Calculated properties

Task: estimate the DFT (r2SCAN) result for NaTcO4 (I-42m).
Answer: density 3.46 g/cm³, energy above competing phases 40 meV/atom and cohesive energy 4.85 eV/atom

Task: estimate the DFT (r2SCAN) result for ReO3-type CaHfF6.
Answer: density 3.59 g/cm³ and cohesive energy 5.85 eV/atom

Q: What does r2SCAN+rVV10 give for AgPb3BiTe5 (R3m, rhombohedral)?
A: The density is 8.12 g/cm³, the energy above competing phases is 22 meV/atom and the cohesive energy is 3.11 eV/atom.

Q: What does DFT (r2SCAN) give for Co9P (C2/m, monoclinic)?
A: The density is 8.66 g/cm³ and the states at Fermi level is 0.733 per eV per atom.

Task: estimate the DFT (PBE) result for KIrTe2 (R-3m, rhombohedral).
Answer: density 7.00 g/cm³ and cohesive energy 3.77 eV/atom

Task: estimate the r2SCAN+rVV10 result for Rb2LiLaCl6 (P21/c, monoclinic).
Answer: density 3.06 g/cm³, energy above competing phases 50 meV/atom and cohesive energy 4.02 eV/atom

Task: estimate the rev-vdW-DF2 result for Te7Br2 (C2/m, monoclinic).
Answer: density 5.95 g/cm³, energy above competing phases 44 meV/atom and states at Fermi level 0.30 per eV per atom

Task: estimate the DFT (PBE) result for LiAlSn (P63mc, hexagonal).
Answer: density 3.84 g/cm³, energy above competing phases 53 meV/atom, cohesive energy 2.91 eV/atom and states at Fermi level 0.067 per eV per atom

Task: estimate the DFT (PBEsol) result for HfScN2 (P4/mmm) (1 + 1 superlattice).
Answer: density 9.311 g/cm³, mean distance to the nearest neighbour 2.234 Å, lattice constant a 3.168 Å, lattice constant c 4.468 Å, mean distance from Hf to its 6 nearest neighbours 2.238 Å and mean distance from Sc to its 6 nearest neighbours 2.238 Å

Task: estimate the r2SCAN+rVV10 result for KMnHO (Pca21, orthorhombic).
Answer: density 2.91 g/cm³, energy above competing phases 6 meV/atom and cohesive energy 3.52 eV/atom

Task: estimate the DFT (r2SCAN) result for Na3AuO2 (Fmmm, orthorhombic).
Answer: density 4.60 g/cm³, energy above competing phases 38 meV/atom and cohesive energy 3.22 eV/atom

Q: What does DFT (r2SCAN) give for MgMn4CoNi4 (P4/m, tetragonal)?
A: The density is 7.17 g/cm³, the cohesive energy is 4.05 eV/atom and the states at Fermi level is 0.17 per eV per atom.

Task: estimate the r2SCAN+rVV10 result for Hg2TeI (C2/c, monoclinic).
Answer: density 7.81 g/cm³, energy above competing phases 52 meV/atom and cohesive energy 1.56 eV/atom

Task: estimate the DFT (r2SCAN) result for MgGeO2F2 (Cmmm, orthorhombic).
Answer: density 4.52 g/cm³, energy above competing phases 126 meV/atom and cohesive energy 4.87 eV/atom

Experimentally, Nb3O2Cl5 (Pnnm) has a density of 4.14 g/cm³ (single crystal, 295 K, X-ray density, single-crystal X-ray diffraction).
Q: What does r2SCAN+rVV10 give for Nb3O2Cl5 (Pnnm, orthorhombic)?
A: The density is 4.15 g/cm³, the energy above competing phases is -16 meV/atom and the cohesive energy is 5.27 eV/atom.

Experimentally, MgF2 (P42/mnm) has a density of 3.18 g/cm³ (Irtran 1) and a cohesive energy of 336.82 kcal/mol (single crystal, atomization enthalpy at 298.15 K).
Q: What does DFT (r2SCAN) give for MgF2 (Pbcn)?
A: The density is 3.22 g/cm³, the energy above competing phases is 7 meV/atom and the cohesive energy is 4.98 eV/atom.

Task: estimate the DFT (r2SCAN) result for Sr2MnTiO6 (Fm-3m, cubic).
Answer: density 5.46 g/cm³, energy above competing phases -7 meV/atom and cohesive energy 5.90 eV/atom

Q: What does DFT (r2SCAN) give for Ca2Pd6BH (Fm-3m, cubic)?
A: The density is 8.30 g/cm³, the cohesive energy is 4.37 eV/atom and the states at Fermi level is 0.187 per eV per atom.

When BeSe (F-43m) is measured, the density is 4.315 g/cm³ (sphalerite) and the cohesive energy is 725 kJ/mol (heats of formation).
Q: What does r2SCAN+rVV10 give for zinc-blende beryllium selenide (F-43m, cubic)?
A: The density is 4.28 g/cm³, the energy above competing phases is -943 meV/atom and the cohesive energy is 4.24 eV/atom.

In the lab, ThSiO4 (I41/amd) shows a density of 6.668 g/cm³ (thorite (zircon type), 298 K, X-ray diffraction).
Q: What does r2SCAN+rVV10 give for zircon-type thorium silicate?
A: The density is 6.70 g/cm³, the energy above competing phases is -17 meV/atom and the cohesive energy is 7.43 eV/atom.

Task: estimate the r2SCAN+rVV10 result for TlC2O2 (C2/m, monoclinic).
Answer: density 5.68 g/cm³, energy above competing phases 290 meV/atom and cohesive energy 5.36 eV/atom

Task: estimate the DFT (PBE) result for CoZn (Pm-3m).
Answer: density 8.66 g/cm³, energy above competing phases 97 meV/atom, cohesive energy 3.02 eV/atom and states at Fermi level 1.75 per eV per atom

Task: estimate the r2SCAN+rVV10 result for Hg4O2BrF (P1, triclinic).
Answer: density 8.63 g/cm³, energy above competing phases 56 meV/atom and cohesive energy 2.02 eV/atom

Task: estimate the optB86b-vdW result for HgSb2O6 (P-31m, trigonal).
Answer: density 7.39 g/cm³ and energy above competing phases -14 meV/atom